ordered Cd$_{0.5}$Zn$_{0.5}$Te (Cm), native Te interstitial, growth conditions most conducive to defect formation
functional: r2SCAN+rVV10 with HSE06 band edges
midgap formation energy: 1.27 eV

Ca$_{2}$AuGa$_{4}$Al$_{3}$ (P$\bar{4}$m2)
functional: r2SCAN
unscreened Drude ħω_p: 4.81 eV
lowest bare plasma energy over all polarisations: 2.21 eV
lowest plasmon energy ħω_pl: 13.56 eV
solar absorptance of an opaque sample: 38 %
luminous transmittance of a 10 nm thick film: 17 %
spectral width of the hyperbolic regime: 0.30 eV

RbHgPd2F8 (P-1)
functional: HSE06
magnitude of the largest Pd magnetic moment within atomic spheres: 0.30 μB

WB4 (P63/mmc)
functional: r2SCAN
NN B–B separation: 1.72 Å
NN W–B separation: 2.24 Å

C$_{2}$H$_{14}$F$_{2}$Fe$_{2}$N$_{2}$O$_{10}$S$_{2}$ (P$\bar{1}$)
functional: r2SCAN+U+rVV10
C$_{45}$: -7.8 GPa
C$_{46}$: -4.4 GPa
C$_{56}$: 1.5 GPa

Tl$_{2}$BaThBr$_{8}$ (Pmmm)
functional: r2SCAN+rVV10
mean Tl Bader volume: 30.9 Å3
mean Ba Bader volume: 27.8 Å3
mean Th Bader volume: 21.4 Å3
mean Br Bader volume: 36.9 Å3

CaPtGe (Imm2)
functional: r2SCAN
remark: metallic, and in good metals electrons carry most of the heat
K/μ: 2.18
v$_{l}$: 4.22 km s⁻¹
S-wave velocity V$_{S}$: 2.25 km s⁻¹
average sound speed v$_{avg}$: 2.52 km s⁻¹
Debye characteristic temperature: 277 K
κ$_{ph}$,min: 0.66 W/m·K

Cu$_{2}$MnTe$_{2}$ (F$\bar{4}$3m)
functional: r2SCAN
atomic volume: 21.8 Å³ per atom

KLi$_{2}$PS$_{4}$ (I$\bar{4}$2m)
functional: r2SCAN
effective mass of holes in the a–b plane: 2.3 m_0
hole effective mass along c: 1.8 m_0

YAgSe2 (C2/m)
functional: HSE06
calculated band gap E$_{g}$: 2.66 eV

CaPtRh$_{2}$O$_{6}$ (C2/m), temperature: 300
functional: Boltzmann equation in PET-MAD, on a structure that the potential relaxed and DFT didn't
relative coherence contribution to the lattice thermal conductivity at 300 K (BTE, machine-learned potential): 1.00 %
τ$_{4ph}$⁻¹/τ$_{tot}$⁻¹ for heat-carrying phonons at T = 300 K (machine-learned potential, Boltzmann equation): 5.0 %
thermal-conductivity-weighted median phonon mean free path at 300 K from the BTE with a machine-learning interatomic potential: 61.3 nm
aa component of the lattice thermal conductivity tensor at 300 K (phonon Boltzmann equation, ML interatomic potential): 34.30 W/m·K
lattice thermal conductivity along the b axis at 300 K from the Boltzmann transport equation with a machine-learning potential: 25.44 W/m·K
κ$_{L}$,c(300 K) from MLIP + phonon BTE: 7.21 W/m·K

Ag$_{2}$BiAsTe$_{4}$ (P2/m)
functional: r2SCAN+rVV10
optical dielectric constant (real part, 633 nm): -8.9
ε$_{2}$ at 633 nm: 75

MgIn5Sn4 (P4/mmm)
functional: r2SCAN
CIELAB lightness L*: 94
a* value: 1
CIE b*: -1
CIELAB chroma: 2

ZnSiP (C2/m)
functional: r2SCAN
interband transition threshold: 1.71 eV
solar absorptance of an opaque sample: 65 %
luminous transmittance of a 10 nm thick film: 51 %
spectral width of the hyperbolic regime: 0.00 eV
⟨ε$_{2}$^inter⟩ (800–2500 nm): 0.40

anatase TiO2 (I41/amd), interstitial Al
functional: DD-RSH-CAM
zero-phonon line (ZPL) for hole capture at q = +2: 4.12 eV
E$_{rel}$ (h⁺ capture at q = +2): 1.13 eV
mean phonon energy ħω for hole capture at q = +2: 92 meV
lower bound on the Huang–Rhys factor S for hole capture in charge state +2: 12.2
free-to-bound emission peak (radiative hole capture, initial q = +2): 2.99 eV

Ca$_{4}$Cd$_{3}$In (I4/mmm)
functional: r2SCAN
Cd 4d electron count per atom (filled states): 10
cadmium 4d band centre (filled states only, Fermi level at zero): -8.92 eV
In 5s electron count per atom (filled states): 1.7
indium 5s band centre (filled states only, Fermi level at zero): -5.20 eV
In 5p electron count per atom (filled states): 3.6
indium 5p band centre (filled states only, Fermi level at zero): -1.28 eV